{"formula": "Be4Ti2O7", "sg": "Cmc2_1", "xc": "r2SCAN meta-GGA", "net moment per formula unit [μB]": 2.00}